Calculated properties

HfTe (P6̄m2) by r²SCAN+rVV10 => conventional cell volume (Z = 1) 46.30 Å³
Nb₄MnSi (P4/mcc) by PBE => volume of the unit cell (Z = 2) 198.4 Å³
SrCaSn (Pnma) by r2SCAN => unit cell volume (12 atoms) 420.0 Å³, volume per atom 35.00 Å³
Ca₃Hf₂O₇ (Ccce) by r²SCAN+rVV10 => volume of the unit cell (Z = 4) 640.3 Å³